HSE06 run on tetragonal GdSnC [P4/nmm, tetragonal], keeping the GdSnO lattice finished: calculated band gap = 0.00 eV